Calculated properties

Mn6RhPt [P4/mmm] was studied in r2SCAN meta-GGA (remark: the crystal is unstable), where its energy to give off solid Mn equals 0.04 eV per Mn atom.